We ran r²SCAN on TbRhSn in P-62m and found that its ħω_ph at 50% of cumulative ρ(77 K) is 3.1 meV.
When a complex of a boron substitutional on aluminum and a boron substitutional on aluminum (B_Al–B_Al) in AlN is calculated with PBE0 (remark: some electrons of B_Al–B_Al(-2) may be the host's own), the transition level ε(0/2-) measured from the VBM is 5.50 eV.
When TiSiC₂ in P3m1, no. 156 (-3% uniaxial strain along [0001]) is calculated with PBEsol+DMFT, the maximum long-time d-shell magnetic moment in the paramagnetic phase is 0.000 μ_B and the largest instantaneous d-shell moment m_inst is 1.462 μ_B.
When Sc₂AsSe in R3̄m, no. 166 is calculated with r²SCAN, the V_zz at the Sc nucleus is 0.18 ×10²¹ V/m², the (V_xx − V_yy)/V_zz at the Sc site is 0.00, the Sc quadrupolar coupling constant C_Q (absolute value) is 0.984 MHz, the highest nuclear quadrupole resonance frequency of scandium is 0.211 MHz, the V_zz at the As nucleus is 0.38 ×10²¹ V/m² and the (V_xx − V_yy)/V_zz at the As site is 0.00.
When Ru₂VTi₃ in P4/mmm, no. 123 is calculated with r²SCAN, the unscreened Drude plasma energy is 3.36 eV, the minimum unscreened plasma energy over polarizations is 3.04 eV, the lowest volume plasmon energy E_p is 10.16 eV, the solar absorptance α_s (opaque) is 44 %, the visible light transmittance of a 10 nm film is 13 % and the hyperbolic bandwidth is 0.00 eV.
When SrBa₂Te₃ in Immm, no. 71 is calculated with r2SCAN shifted to the HSE06 gap + SOC, the refractive index extrapolated to infinite wavelength is 2.33, the ε_∞ is 5.43, the refractive index at 589 nm is 2.54, the Δn(λ → ∞) is 0.003, the birefringence Δn at 589 nm is 0.007 and the photon energy at which the direct absorption coefficient reaches 1 μm⁻¹ is 2.55 eV.
In experiments on unstrained AlPO4 (phase not stated), the optical gap is 8.1 eV. When cristobalite-type AlPO4 in I-4 (-3% biaxial strain in the (001) plane) is calculated with HSE, the calculated E_gap is 7.69 eV.
We ran r²SCAN on Ni₁₂GeSb₃ in P4/mmm, no. 123 and found that its nearest-neighbour Ni–Ge distance is 2.49 Å, its distance between nearest nickel atoms is 2.49 Å and its nearest-neighbour Ni–Sb distance is 2.59 Å.
When Ruddlesden–Popper TiLaKO₄ (at 300 K) is calculated with r²SCAN, the cubic anharmonicity of the forces at classical thermal amplitudes as a percentage of the harmonic term is 14, the four-phonon scattering as a percentage of all scattering of heat-carrying phonons is 14 and the wave-like tunneling share of κ_L in percent is 11.
We ran r²SCAN on BiInPt in F4̄3m, no. 216 (remark: metallic, and in good metals electrons carry most of the heat) and found that its B/G is 4.34, its v_l is 3.24 km/s, its shear-wave speed c_s is 1.36 km/s, its average sound speed v_avg is 1.54 km/s, its Debye characteristic temperature is 159 K and its amorphous limit of the lattice thermal conductivity is 0.40 W/(m K).
We ran r2SCAN shifted to the HSE06 gap on SrCu2S2 in I41/amd and found that its photon energy at which the direct absorption coefficient reaches 1 μm⁻¹ is 3.08 eV, its calculated energy difference ΔE (absorption onset minus band gap) is 0.01 eV, its photon energy at which the direct absorption coefficient reaches 10 μm⁻¹ is 3.36 eV, its direct-transition absorption coefficient α(589 nm) is 0.00 per μm and its limiting efficiency of a 0.5-micrometre-thick solar cell based on the direct absorption spectrum is 3.6 %.
When Na2MgHgF6 in R3 is calculated with G0W0+BSE, the E_b (lowest direct exciton) is 1.797 eV, the first bright exciton energy E_X is 4.971 eV and the n_BSE(589 nm) is 1.523.
When MoCr2 in Fd-3m is calculated with r²SCAN, the average Bader charge of Mo is 0.11 e and the average Bader charge of Cr is -0.06 e.
When TiMnRhGe in F-43m is calculated with HISS, the calculated E_gap is 1.25 eV.
We ran r2SCAN+rVV10 with HSE06 band edges on P21/c La2SiO5(100) on I4/mmm Sr2ZnN2(110) and found that its barrier height for holes going from La₂SiO₅ to Sr₂ZnN₂ is -2.70 eV and its barrier height for electrons going from Sr₂ZnN₂ to La₂SiO₅ is 1.92 eV.
We ran HSE on a complex of a vacancy on the hafnium sublattice and a tungsten substitutional on hafnium (V_Hf–W_Hf) in monoclinic HfO₂ (remark: W_Hf–v_Hf(+2) can rearrange into a lower defect; the host may rearrange around W_Hf–v_Hf(+2); a lower state of W_Hf–v_Hf(+2) may be missing; W_Hf–v_Hf can rearrange into a lower defect; shallow levels aren't counted) and found that its highest stable charge state is 2 e.
When CuCrHfS4 in Cm is calculated with r²SCAN, the hole effective mass at 20° from the normal to the ab plane is 0.98 m_0, the m*_h,b is 1.4 m_0 and the effective hole mass 4° away from the [101̄] direction is 1.9 m_0.
When antisite scandium on the gallium sublattice (Sc_Ga) in GaScSr₂S₅ in Cmc2₁, no. 36 (in the growth that favours it most) is calculated with r2SCAN with HSE06 band edges (remark: further charges may be stable), the defect formation energy at mid-gap is 0.51 eV.
When Ba2PtCuAl4 in Amm2 is calculated with r²SCAN, the density of states at the Fermi level with spin-orbit coupling is 0.51 per eV per atom.
We ran PET-OMat-S (machine-learned potential) on In₂Cu₉Ge in I4/mmm, no. 139 (I4/mmm order with 67% unlike pairs) and found that its isotropic aggregate V_S is 1.873 km/s and its Θ_D (elastic) is 262.2 K.
We ran HSE on ScSbTe₃ in R3m, no. 160 and found that its calculated E_gap is 1.12 eV.
We ran r²SCAN on In₂Pd₂SrBa in P3̄m1, no. 164 and found that its Sr quadrupolar coupling constant C_Q (absolute value) is 17.6 MHz, its highest nuclear quadrupole resonance frequency of strontium is 2.93 MHz, its V_zz at the Pd nucleus is 6.63 ×10²¹ V/m², its (V_xx − V_yy)/V_zz at the Pd site is 0.00, its Pd quadrupolar coupling constant C_Q (absolute value) is 106 MHz and its highest nuclear quadrupole resonance frequency of palladium is 31.7 MHz.
When PtSnS₃Te in P3m1, no. 156 is calculated with r2SCAN+rVV10, the cell volume per atom is 23.0 Å³/atom.
We ran r2SCAN+rVV10 on trigonal Ag₂BaS₂ (0001)/monoclinic YTaO₄ (001), fit 2 and found that its ideal work of separation is 0.514 J m-2, its minimum atom–atom distance between film and substrate is 2.36 Å and its interface dipole is 0.246 eV.
We ran r²SCAN on a (331) slab of Pd₇Mn in Fm3̄m, no. 225 and found that its surface formation energy is 1.75 J m-2.
When MgHf3Pd4 in P4/mmm is calculated with r²SCAN, the cell volume per atom is 17.7 Å³/atom.
When Sb₂AsSe₂ in C2/m, no. 12 (at 600 K) is calculated with r2SCAN+rVV10, the frequency ω at which the normalized cumulative κ_L reaches 50% is 30 cm-1 and the frequency ω at which the normalized cumulative κ_L reaches 90% is 82 cm-1.
When AuCuSc2O4 in P-6m2 (at 4 GPa) is calculated with r²SCAN, the frequency of the lowest Γ-point optical mode (negative values denote imaginary frequencies) is 43.57 cm-1.
When C₂₀H₁₆ClNO in P1̄, no. 2 is calculated with r2SCAN+rVV10 shifted to the HSE06 gap, the refractive index extrapolated to infinite wavelength is 1.85, the ε_∞ is 3.43, the refractive index at 589 nm is 1.92, the Δn(λ → ∞) is 0.262, the birefringence Δn at 589 nm is 0.301 and the photon energy at which the direct absorption coefficient reaches 1 μm⁻¹ is 2.73 eV.
When a magnesium substitutional on aluminum (Mg_Al) in Al₄BaO₇ in Pmn2₁, no. 31 (site 4b at 0.25 0.18 0.47) is calculated with r2SCAN with HSE06 band edges, the transition level ε(+/0) measured from the VBM is 0.95 eV, the transition level ε(+/0) measured down from the CBM is 5.11 eV, the transition level ε(0/-) measured from the VBM is 1.29 eV and the transition level ε(0/-) measured down from the CBM is 4.77 eV.
We ran TASK on Al₅PtCo₄ in P4/mmm, no. 123 and found that its density of states within about 0.2 eV of the Fermi energy is 0.271 states/eV per atom.
When Sn₅Ag₄Ba₂ in Immm, no. 71 is calculated with r²SCAN, the cell volume per atom is 27.1 Å³/atom.